First-principles data

| crystal | symmetry | case | expt. | functional | remark | result |
|---|---|---|---|---|---|---|
| Ir2AgRh3Ni2Al8 | Amm2, #38 | - | - | MACE-MPA-0 (machine-learned potential) | - | minimum optical phonon frequency ω_min at the Γ point (imaginary modes negative) 92.92 1/cm |
| SrMg2S3 | P-3m1, #164 | N-on-S substitution, 2d (1/3, 2/3, z) with z = 0.8 | - | r2SCAN with HSE06 band edges | - | zero-phonon line for electron capture in charge state 0 2.50 eV; dFC (electron capture, initial charge state 0) 1.19 eV; average vibrational quantum for electron capture by a centre of charge 0 27 meV; lower bound on the Huang–Rhys factor S for electron capture in charge state 0 44.7; configuration-coordinate crossing-point barrier for electron capture by the 0 charge state 0.36 eV; PL band maximum ħω_max for radiative capture of a CBM electron in charge state 0 1.31 eV |
| SmFeO3 (samarium orthoferrite) | R3c, #161 | - | SmFeO3 (orthoferrite (perovskite), Pnma): saturation magnetisation 0.00842 T (298 K, weak net moment of canted antiferromagnet) | r²SCAN | 4f moments left out | maximum local magnetic moment 3.77 μ_B; saturation magnetic polarisation Js 0.00 T; magnetic energy difference ΔE = E_other − EFM (lowest-energy other order) -315 meV per magnetic atom |
| Fm-3m Ni(111) on Cmcm YGe(010), fit 2 | - | - | - | r2SCAN+rVV10 | - | interfacial work of separation 3.41 J/m^2; minimum distance across the interface d_min 2.31 angstrom; ΔΦ (Ni relative to YGe) 0.605 eV |
| FeScF6 | R-3, #148 | - | - | r²SCAN | without LO-TO splitting | highest phonon wavenumber at q = 0 (without LO–TO splitting) 635 1/cm |
| spinel ZnFe2O4 | Fd-3m | - | bulk modulus 178 GPa (spinel, powder, 298 K, isothermal, 3rd-order Birch-Murnaghan fit, K' free, high-pressure X-ray diffraction) | r2SCAN+U | - | pressure coefficient of the band gap dE_g/dP -9.3 meV/GPa; calculated band-gap deformation potential dE_g/d ln V 1.72 eV; calculated logarithmic volume derivative of the minimum direct bandgap 1.75 eV; d ln μ/d ln V of the magnetic moment μ 0.05; K 185 GPa |
| Pb2ZrTiO6 (PZT 50/50) | R3m, #160 | O(1s) photoemission peak, reference: IrO2, in space group 136 | - | r²SCAN | - | core-level-to-VBM binding energy difference 527.84 eV; ΔBE -2.16 eV; initial-state shift -3.10 eV; final-state contribution to the core-level shift 0.94 eV |
| MgTiSe3 | R-3, #148 | cell parameters taken from MgSiSe3 | - | r²SCAN | - | minimum optical phonon frequency ω_min at the Γ point (imaginary modes negative) 78.66 1/cm |
| GaAlB2N4 | Cm | - | - | GGA-PBEsol | without LO-TO splitting | highest phonon wavenumber at q = 0 (without LO–TO splitting) 956 1/cm |
| SrAu2Ga2Sn | P-3m1, #164 | - | - | r²SCAN | - | n(Sn 5s) per atom summed over filled states 1.5; occupied Sn 5s band centre relative to EF -6.85 eV; n(Sn 5p) per atom summed over filled states 2.6; occupied Sn 5p band centre relative to EF -3.60 eV |
| YZn11 | I41/amd, #141 | - | - | r²SCAN | - | elastic constant C11 177 GPa; elastic constant C12 60.8 GPa; elastic constant C13 51.1 GPa; elastic constant C33 190 GPa; elastic constant C44 49.6 GPa; elastic constant C66 45.0 GPa |
| Fe(NO3)F | Pna21 | - | - | r2SCAN+U+rVV10 | - | mass density 2.93 g cm⁻³ |
| TlScTe2 | R-3m, #166 | - | - | r2SCAN+rVV10 | - | atomic volume 31 A^3/atom |
| AgInSnS4 | Imma, #74 | - | - | r²SCAN | - | elastic constant C11 115 GPa; elastic constant C12 38.5 GPa; elastic constant C13 61.6 GPa; elastic constant C22 107 GPa; elastic constant C23 62.3 GPa; elastic constant C33 87.5 GPa |
| LaIr3Ga2 | P6/mmm, #191 | - | - | r²SCAN | - | ρλ product along the least favorable axis 21.0 ×10⁻¹⁶ Ω m² |
| NbMo2Ru | Ama2, #40 | - | - | GGA-PBEsol | - | mass density 10.34 g cm⁻³; avg. NN distance rNN 2.564 angstrom; unit-cell parameter a 4.993 angstrom; b-axis length 7.057 angstrom; unit-cell edge length c 7.036 angstrom; mean distance d_avg of the 12 nearest atoms from the Ru site 2.787 angstrom |